{"formula": "GdP2Pd2", "sg": "I4/mmm", "case": "in the GdNi2P2 lattice", "xc": "DFT-r2SCAN", "calculated E_gap [eV]": 0.00}
{"formula": "Ca2GaS5Sc", "sg": "Cmc2_1", "case": "conduction electrons", "xc": "r²SCAN + SOC", "S (300 K, doping 1e+18 cm⁻³) [μV K⁻¹]": -464, "S (300 K, doping 1e+19 cm⁻³) [μV K⁻¹]": -270, "S (300 K, doping 1e+20 cm⁻³) [μV K⁻¹]": -109, "S (300 K, doping 1e+21 cm⁻³) [μV K⁻¹]": -22}